Calculated properties

When K2Mg3SiP4 (C222) is calculated with HSE06 hybrid DFT, the calculated smallest valence-to-conduction band separation at the same k-point is 2.45 eV and the calculated band gap with SOC is 1.96 eV.